compound & symmetry & theory & result \\
\hline
CoFe2S3 & Imm2 & r2SCAN meta-GGA & unit cell volume 222.5 Å³; number of formula units Z 2 \\
hexagonal YAgO$_{3}$ & P6$_{3}$cm & r2SCAN+rVV10 & unit cell volume 407.6 Å³; number of formula units Z 6; volume per atom 13.59 Å³ \\
alpha-gallium sesquioxide & - & DFT-LDA & unit cell volume (hexagonal axes, 30 atoms) 284.1 Å³; volume per atom 9.469 Å³ \\
monoclinic NaSr$_{7}$Rh$_{8}$Te$_{8}$O$_{48}$ & C2 & r2SCAN meta-GGA & unit cell volume 2020 Å³; number of formula units Z 2 \\
ScVB4 & P6/mmm & r2SCAN meta-GGA & unit cell volume (6 atoms) 52.62 Å³ \\
orthorhombic Zr$_{3}$SeS & Cmcm & r2SCAN+rVV10 & unit cell volume 409.5 Å³; number of atoms in the cell 20 \\
cubic TiTaMoIr & F$\bar{4}$3m & DFT (PBEsol) & unit cell volume 246.2 Å³; number of atoms in the cell 16 \\
monoclinic barium hafnium sulfide & C2/m & r2SCAN+SOC & unit cell volume (20 atoms) 515.5 Å³ \\
cubic Ni$_{3}$Ga$_{2}$GeO$_{8}$ & P2$_{1}$3 & r2SCAN+U & unit cell volume 562.8 Å³; number of atoms in the cell 56 \\
1T-hafnium(IV) telluride & - & optB86b-vdW & unit cell volume (Z = 1) 89.37 Å³; volume per atom 29.79 Å³ \\
monoclinic RaNi$_{2}$S$_{4}$ & P2$_{1}$/m & r2SCAN meta-GGA & unit cell volume (14 atoms) 295.4 Å³; volume per atom 21.10 Å³ \\
Cu2ZnSiTe3S & Pc & DFT (PBEsol) & unit cell volume 378.5 Å³; number of atoms in the cell 16; volume per atom 23.66 Å³ \\
RbBiSTe & R3m & DFT (PBEsol) & unit cell volume (hexagonal axes, Z = 3) 391.3 Å³ \\
SnC & P63mc & PET-MAD-S 1.6 (machine-learned potential) & unit cell volume (8 atoms) 128.6 Å³; volume per atom 16.08 Å³ \\
V5Ni & P2/m & DFT (PBEsol) & unit cell volume (6 atoms) 74.72 Å³ \\
rock-salt lanthanum monoselenide & - & PET-OMat-S (machine-learned potential) & unit cell volume 227.4 Å³; number of atoms in the cell 8 \\